Simulation summary

La3NiGe2 (space group Pnma) was studied in DFT (r2SCAN), where its elastic shear modulus equals 29.3 GPa, its tensile modulus equals 74.7 GPa, its ν equals 0.28, its ρ_calc equals 6.52 g/cm³, its B equals 54.4 GPa and its A^U equals 0.65.

Within DFT (r2SCAN), Y2Al2Ge2C (space group I4/mmm) is found to have an average atomic basin volume of yttrium from Bader analysis of 15.7 Å^3, an average atomic basin volume of aluminum from Bader analysis of 6.5 Å^3, an average atomic basin volume of germanium from Bader analysis of 32.1 Å^3 and an average atomic basin volume of carbon from Bader analysis of 17.8 Å^3.

Within r²SCAN+U, tetragonal InCrAsO6 (space group P42nm, tetragonal) is found to have a valence band edge splitting ΔEv between spin channels of 0.17 eV and an energy separation between the spin-up and spin-down conduction band minima of 1.85 eV.

the (011) monoclinic BaUTiO6 surface (space group P21/c, monoclinic) (terminated by O over O and Ba) was studied in DFT (r2SCAN), where its surface relaxation Δz of the outer O atoms (relative to the slab center, outward positive) equals -0.06 Å.

cubic YScGa4 (space group F-43m, cubic) was studied in DFT (r2SCAN), where its ratio of absorption cross-section to particle volume for a small sphere suspended in water at wavelengths of 400 to 700 nm equals 9.5 μm²/μm³ and its ratio of absorption cross-section to particle volume for a small sphere suspended in water at wavelengths of 700 to 1350 nm equals 3.2 μm²/μm³.

Within DFT (r2SCAN), trigonal Y2CN2O2 (space group P-3m1, trigonal) is found to have a lowest zone-centre optic mode frequency (negative when imaginary) of 121.1 cm-1, a mean phonon thermal conductivity κph at a temperature of 300 K of 9.573 W/m·K, a lattice contribution to the thermal conductivity normal to the c axis at 300 K of 10.99 W/m·K, a κph ∥ c at 300 K of 6.743 W/m·K and a lattice thermal conductivity (κxx + κyy + κzz)/3 at 300 K with one isotope per element of 9.577 W/m·K.

Within DFT (r2SCAN), CaPt6CuB2 (space group P6/mmm) is found to have an ε2^inter(0.5 eV) of 23, an ε2^inter(0.75 eV) of 26, an ε2^inter(1 eV) of 27, an ε2^inter(1.25 eV) of 42, an ε2^inter(1.5 eV) of 39 and an ε2^inter(2 eV) of 18.

Within DFT (r2SCAN), tetragonal LaMgGeSi (space group I41/amd, tetragonal) is found to have a principal EFG component Vzz at the La site of -1.10 ×10²¹ V/m², a La quadrupolar asymmetry parameter ηQ of 0.40, a modulus of the lanthanum nuclear quadrupole coupling e²Qq/h of 5.50 MHz, a highest La NQR frequency of 1.16 MHz, a principal EFG component Vzz at the Mg site of -0.22 ×10²¹ V/m² and a Mg quadrupolar asymmetry parameter ηQ of 0.80.

tetragonal Sc4TaIr5 (space group P4/mmm, tetragonal) was studied in DFT (r2SCAN), where its magnetic polarization J equals 0.011 T and its Fermi-level spin polarization equals 3 %.

K2Pd3Ag (space group R-3m) was studied in DFT (r2SCAN), where its real part ε1 of the complex permittivity for 633 nm light equals -0.33 and its absorptive part ε2 of the complex permittivity for 633 nm light equals 15.

Within HSE06 + spin-orbit coupling, cubic Ag3TaTe4 (space group P-43m, cubic) is found to have an undoped thermopower S at 900 K with relaxation time inversely proportional to the DOS of 873 μV K⁻¹.

Within DFT (r2SCAN), tetragonal Ba6MgAl (space group I4/mmm, tetragonal) is found to have a free-carrier plasma frequency of 1.22 eV, an RMS Fermi velocity of 2.28 ×10⁵ m/s, a bulk resistivity × electron mean free path of 82.1 ×10⁻¹⁶ Ω m², a minimum unscreened plasma frequency of 0.59 eV, a ħω_p (max) of 1.43 eV and a ρλ product along the best axis of 61.2 ×10⁻¹⁶ Ω m².

Within DFT (r2SCAN), cubic Ti2RhIr (space group Fm-3m, cubic) is found to have an E_form of -0.84 eV atom⁻¹.

Within r²SCAN with HSE06 band edges, Ti3SiC2 on InAlP2(110) (remark: this method failed a lab check: a barrier's change between two contacts on one III–V crystal; this method failed a lab check: a barrier's change between two nitrides or other such compounds on Si or Ge) is found to have an n-type Schottky barrier height of 0.800 eV and a p-type Schottky barrier height of 1.43 eV.

orthorhombic CaMg3Pd (space group Pnma, orthorhombic) was studied in DFT (r2SCAN), where its minimum Mg–Pd interatomic distance equals 2.69 Å and its minimum Ca–Pd interatomic distance equals 3.09 Å.

Within r²SCAN+rVV10, monoclinic potassium cyanamide (K2CN2) (space group C2/m, monoclinic) is found to have an elastic shear modulus of 15 GPa and a tensile modulus of 39 GPa.

the (001) orthorhombic V11Pt surface (space group Immm, orthorhombic) (12.4 Å slab) was studied in HSEsol, where its calculated band gap equals 0.00 eV.

Within HISS, the (001) surface of KLiCu2Cl4 (space group I222) (16.0 Å film) is found to have a calculated Eg (direct) of 4.532 eV.

the (110) tetragonal Pt5PdCu4 surface (space group P4/mmm, tetragonal) (7.7 Å slab) was studied in HISS (remark: doubtful: it includes the strain energy of another functional's geometry), where its surface energy γ equals 1.78 J/m^2.

Within DFT (r2SCAN), cubic BaGeSi (space group P213, cubic) is found to have a hydrostatic pressure coefficient of the energy gap of -3.5 meV/GPa, a calculated dE_g/d ln V of 0.18 eV, a calculated V(∂Eg^dir/∂V) of 0.20 eV and a B of 51.3 GPa.

orthorhombic Au2SnBi (space group Pmmn, orthorhombic) was studied in r²SCAN+rVV10, where its ε2^inter(3 eV) equals 11 and its ε2^inter(5 eV) equals 4.8.

tetragonal Hf2ZrMoO8 (space group P-42m, tetragonal) was studied in DFT (PBEsol), where its net spin moment equals 0.17 Bohr magnetons per atom.

monoclinic C2H9Ag2N2S3Sb (space group Pc, monoclinic) was studied in r²SCAN+rVV10, where its hole effective mass at 8° from the a* axis equals 2.1 m₀ and its effective mass of holes at 8° to the c-axis equals 4.6 m₀.

orthorhombic Mg14GaAl (space group Amm2, orthorhombic) was studied in DFT (r2SCAN) (remark: metallic, and in good metals electrons carry most of the heat), where its bulk/shear modulus ratio equals 2.21, its longitudinal elastic wave velocity (vl) equals 5.71 km s⁻¹, its transverse speed of sound equals 3.03 km s⁻¹, its mean sound velocity vm equals 3.39 km s⁻¹, its Debye temperature equals 363 K and its κph,min equals 0.85 W/m·K.

Within DFT (r2SCAN), La4GeSbTe2 (space group P2/m) is found to have a ρ_calc of 6.15 g/cm³, an energy relative to competing phases of 5 meV atom⁻¹, an atomisation energy per atom of 4.96 eV atom⁻¹ and an electronic DOS g(EF) of 0.30 per eV per atom.

Within hybrid DFT (HSE06), trigonal Mn2RuC6P6 (space group P-31m, trigonal) (remark: not the ground state; without LO-TO splitting) is found to have a maximum zone-center phonon frequency (no LO-TO splitting) of 1336 cm-1.

hexagonal ScZr2B6 (space group P6/mmm, hexagonal) was studied in DFT (r2SCAN), where its single-crystal elastic constant C11 equals 563 GPa, its single-crystal elastic constant C12 equals 48.7 GPa, its single-crystal elastic constant C13 equals 100 GPa, its single-crystal elastic constant C33 equals 434 GPa and its single-crystal elastic constant C44 equals 239 GPa.

triclinic AcCuOsO6 (space group P1, triclinic) was studied in DFT (r2SCAN), where its electron effective mass at 12° from the a axis equals 2.0 m₀ and its me* at 14° from the ab-plane normal equals 4.6 m₀.

dhcp samarium (space group P63/mmc, hexagonal) was studied in DFT (r2SCAN), where its K0 equals 36 GPa. In the lab, Sm (R-3m) shows a bulk modulus of 38 GPa (293 K, adiabatic).

Within r²SCAN+U, monoclinic BaV(PO4)2 (space group C2/m, monoclinic) (temp. 600 K) is found to have a single-grain lattice thermal conductivity κl (a axis, 100 nm grain) of 1.4 W/m·K, a b-axis κph within one 100 nm crystallite of 2.0 W/m·K and a lattice thermal conductivity along the c axis within a single 100 nm grain of 0.97 W/m·K.

Hg2Zn5S7 (space group I-4m2) was studied in MACE-MPA-0+D3(BJ) (machine-learned potential) (remark: without LO-TO splitting), where its maximum zone-center phonon frequency (no LO-TO splitting) equals 313 cm-1.

monoclinic La3Ni2Ga3 (space group C2/m, monoclinic) was studied in DFT (r2SCAN), where its E_form equals -0.59 eV atom⁻¹.